Computed values

Calculations on CsScSe2O6 (Pnma) with the Bethe-Salpeter equation (on r2SCAN's bands) yield a BSE binding energy of the lowest singlet exciton of 1.231 eV, a lowest bright exciton oscillator strength for optimally polarised light of 2.6 per nm³, a first bright exciton's total oscillator strength of 0.86 per nm³, an E(first non-dark singlet) − E(S_1) of 0.000 meV and an energy of the first bright exciton relative to the lowest singlet exciton of 58 meV.